- ordered Rb$_{0.5}$K$_{1.5}$CdH$_{4}$ (P$\bar{3}$m1): r²SCAN field gradient Vzz (Rb) -7.56 ×10²¹ V/m², field gradient's asymmetry (Rb) 0.00, quadrupole coupling size (Rb) 24.4 MHz, highest NQR line (Rb) 12.2 MHz, field gradient Vzz (Cd) -1.90 ×10²¹ V/m², field gradient's asymmetry (Cd) 0.00
- Br$_{5}$CuK$_{2}$Tl (Cmc2$_{1}$): r2SCAN+U+rVV10 field gradient Vzz (Tl) -6.65 ×10²¹ V/m², field gradient's asymmetry (Tl) 0.16, field gradient Vzz (Cu) 2.56 ×10²¹ V/m², field gradient's asymmetry (Cu) 0.14, quadrupole coupling size (Cu) 13.6 MHz, highest NQR line (Cu) 6.84 MHz
- Au$_{4}$Pd$_{3}$Zn$_{2}$ (Immm): r²SCAN field gradient Vzz (Zn) 4.51 ×10²¹ V/m², field gradient's asymmetry (Zn) 0.95, quadrupole coupling size (Zn) 13.3 MHz, highest NQR line (Zn) 3.55 MHz
- La2RuIn3 (P63/mmc): r²SCAN field gradient Vzz (La) 8.63 ×10²¹ V/m², field gradient's asymmetry (La) 0.00, quadrupole coupling size (La) 43.0 MHz, highest NQR line (La) 9.21 MHz, field gradient Vzz (Ru) 4.28 ×10²¹ V/m², field gradient's asymmetry (Ru) 0.00